First-principles data

Zr4PSe5 (C2/m) / r²SCAN / small-sphere absorption in water over the 400–700 nm range: 19 μm²/μm³ / small-sphere absorption in water over the 700–1350 nm range: 4.8 μm²/μm³
Ag5Te6 (C2/m) / r2SCAN+rVV10 / small-sphere absorption in water over the 400–700 nm range: 50 μm²/μm³ / small-sphere absorption in water over the 700–1350 nm range: 2.2 μm²/μm³